Simulation summary

Ta3Te4 in C2/m | DFT-r2SCAN | Bader partial charge averaged over Ta sites 1.05 e | Bader partial charge averaged over Te sites -0.79 e
WFe2B4 in Immm, No. 71 | DFT-r2SCAN | Bader partial charge averaged over W sites 1.21 e | Bader partial charge averaged over Fe sites 0.52 e | Bader partial charge averaged over B sites -0.56 e